Simulation summary

PtGeS3 (C2/m), holes by r2SCAN + SOC -> Seebeck coefficient at 900 K (doping 1e+18 per cm³) 670 μV/K, Seebeck coefficient at 900 K (doping 1e+19 per cm³) 476 μV/K, Seebeck coefficient at 900 K (doping 1e+20 per cm³) 282 μV/K
Ag1 Al1 S1 Se1 (Cc), electrons by r2SCAN + SOC -> Seebeck coefficient at 900 K (doping 1e+18 per cm³) -436 μV/K, Seebeck coefficient at 900 K (doping 1e+19 per cm³) -244 μV/K, Seebeck coefficient at 900 K (doping 1e+20 per cm³) -91 μV/K